1. CaAg2GaS4 (space group I-42m): MACE-MPA-0 (machine-learned potential) cell volume 340.6 Å³, number of formula units Z 2, volume per atom 21.29 Å³
2. Mg2AgZn3 (space group R-3m): HSE06 cell volume (hexagonal axes, Z = 3) 309.9 Å³
3. lithium nitride (space group Pm-3m): LDA cell volume (4 atoms) 56.18 Å³
4. Ba2LuPO6 (space group Fm-3m): BEEF-vdW cell volume 520.0 Å³, number of formula units Z 4
5. RbLiZnS2 (space group I-4m2): HSE06 cell volume 219.7 Å³, number of atoms in the cell 10
6. NaV4O8 (space group Cm): r2SCAN+U cell volume (26 atoms) 289.1 Å³, volume per atom 11.12 Å³
7. La2AuZn3 (space group Fmmm): r²SCAN cell volume 1103 Å³, number of atoms in the cell 48
8. BiCu16Hg8Si7Te31I (space group Cm): r²SCAN cell volume (128 atoms) 3654 Å³
9. HgCdSe2 (space group I-42d): rSCAN cell volume 469.1 Å³, number of formula units Z 4
10. Ta2WNbMo2C3N3 (space group Cm): GGA-PBEsol cell volume (Z = 2) 246.8 Å³
11. AgAuZnSiTe4 (space group I-4): rev-vdW-DF2 cell volume (Z = 2) 490.8 Å³
12. MgGaOSCl (space group P-3m1): r2SCAN+rVV10 cell volume 176.9 Å³, number of formula units Z 2
13. AlMo3Si2ON8H3 (space group Cm): r2SCAN+D4 cell volume (36 atoms) 340.9 Å³, volume per atom 9.470 Å³
14. Co4HfZrGe4 (space group Cmmm): GGA-PBE cell volume 296.9 Å³, number of formula units Z 2, volume per atom 14.85 Å³
15. In2Al4N5P (space group P3m1): rev-vdW-DF2 cell volume (12 atoms) 164.9 Å³
16. Si8Ge7C (space group F-43m): GGA-PBEsol cell volume 1254 Å³, number of atoms in the cell 64, volume per atom 19.59 Å³
17. LiTiTe2 (space group P-3m1): r²SCAN cell volume 95.64 Å³, number of atoms in the cell 4
18. Tl3InZr2O10 (space group Pmn21): r²SCAN cell volume 436.8 Å³, number of formula units Z 2
19. zinc-blende AlP (space group F-43m): GGA-PBEsol cell volume (8 atoms) 163.4 Å³
20. TlAg7CuMg16Ga7S32 (space group P-42m): r2SCANh cell volume (64 atoms) 1414 Å³
21. SmIr2Sn2 (space group I4/mmm): GGA-PBEsol cell volume 213.3 Å³, number of atoms in the cell 10, volume per atom 21.33 Å³
22. Ca2Hf2OF12 (space group Cm): r2SCAN+rVV10 cell volume (Z = 2) 607.9 Å³
23. TiMo3N4 (space group P-3m1): HSE12s cell volume (8 atoms) 76.74 Å³
24. Cs4Zr9N12 (space group P-3m1): r2SCAN+rVV10 cell volume (Z = 3) 1873 Å³, volume per atom 24.97 Å³